DFT results

- Ga₂AlN₃ (#156), (0001) in-plane biaxial strain of +3%: GGA-PBEsol elastic constant C13 65.64 GPa, elastic constant C33 355.8 GPa, elastic constant C44 96.96 GPa, energy relative to the unstrained cell 25.97 meV/atom, mean in-plane stress, positive in tension 12.32 GPa, Poisson's ratio (Hill average) 0.223